Calculated properties

* Ca<sub>3</sub>CoRhO<sub>6</sub> in P-1: r2SCAN+U shear modulus 56.4 GPa, Young's modulus 147 GPa, Poisson ratio 0.31, density 4.81 g/cm³, hydrostatic bulk modulus 126 GPa, universal anisotropy index 0.42